Simulation summary

According to r2SCAN with HSE06 band edges, O on F's site in BaY2Si2O7F2 (space group P-1) (site 2i at 0.35 0.48 0.07, in the growth that favours it most) has a defect formation energy at the valence band maximum (q = 0) of 1.84 eV and a defect formation energy at the valence band maximum (q = -1) of 3.77 eV.